DFT results

orthorhombic WO3 in Pbcm | r²SCAN (remark: no self-trapped carrier was found) | electron self-trapping energy 0.00 eV